{"formula": "Ba6ScCr(BO3)6", "sg": "R-3", "xc": "HSE06", "volume of the unit cell (hexagonal axes) [Å³]": 1289, "number of atoms in the cell": 96}
{"formula": "Au3ScO6", "sg": "P-1", "xc": "r²SCAN", "cell volume V [Å³]": 134.9, "number of formula units Z": 1, "volume per atom [Å³]": 13.49}